First-principles data

| Formula | Space group | System | Functional | Remark | Result | experimental value |
|---|---|---|---|---|---|---|
| P-gold(I) bromide | - | two-dimensional structure, 2-layer | r2SCAN+D3(BJ) | - | cleavage energy Ecl 0.28 J m-2 | - |
| tetragonal Cl6 K1 Tc1 | No. 82 | - | r2SCAN+rVV10 | - | calculated E_gap 0.00 eV | - |
| rhombohedral P2 Pb2 Ra1 | No. 166 | - | r²SCAN | - | ΔHf -0.56 eV atom⁻¹ | - |
| H2Si2O3 | Fdd2 | - | r²SCAN | - | ΔHf -1.91 eV atom⁻¹ | - |
| rock-salt magnesium sulfide | - | under uniaxial strain of +3% in the [110] direction | PBEsol on HSE06 bands+SOC | - | isotropic average of the electron mobility at T = 300 K 123.5 cm²/(V s); μe along the stress axis at 300 K 162.1 cm²/(V s); average electron mobility perpendicular to the stress at 300 K 104.3 cm²/(V s); directionally averaged hole mobility at 300 K 32.31 cm²/(V s); hole mobility along the stress direction at 300 K 6.624 cm²/(V s); average hole mobility perpendicular to the stress at 300 K 45.16 cm²/(V s) | - |
| tetragonal In1 N2 Sc1 | No. 123 | ε_biax = -1% in the (001) plane | PBEsol | doubtful | average high-frequency dielectric constant 10.62; average lattice thermal conductivity at 300 K 17.20 W m-1 K-1; in-plane (⊥ c) lattice thermal conductivity at 300 K 19.11 W m-1 K-1; κL,c(300 K) 13.38 W m-1 K-1; orientation-averaged phonon thermal conductivity at 300 K for isotopically pure material 17.22 W m-1 K-1; zero-frequency electronic refractive index (directional average) 3.259 | - |
| LuZr3S6 | C2/m | - | r²SCAN | - | hyperbolic window width ΔE 0.46 eV; CIELAB chroma C*ab 5; perceptual lightness L* 49; CIE a* 0.00; b* value -4; lowest principal plasma energy 2.86 eV | - |
| LaRu2Si2 | I4/mmm | - | r²SCAN | - | volumetric mass density 7.38 g/cm³; energy relative to competing phases -106 meV atom⁻¹; energy of cohesion 6.12 eV atom⁻¹; electronic density of states at the Fermi level N(EF) 0.37 per eV per atom | - |
| hexagonal AlF3 (aluminum fluoride) | No. 191 | - | r2SCAN, of the electrons alone, at long wavelengths | - | double refraction 0.007; optical refractive index 1.334 | AlF3 (R-3c): refractive index 1.376 |
| Pb2CdSTe2 | P-3m1 | - | PBEsol | - | isotropic shear modulus μ (Hill approximation) 21.27 GPa; modulus of elasticity (Hill average) 56.35 GPa; C11 83.11 GPa; C12 38.82 GPa; C13 41.84 GPa | - |
| orthorhombic Po2 Rb6 S1 | No. 62 | - | r2SCAN+rVV10 | - | volume 42.7 Å³ per atom | - |
| orthorhombic Hg1 Ra1 S1 Te1 | No. 36 | - | vdW-DF-cx | - | volume 32.3 Å³ per atom | - |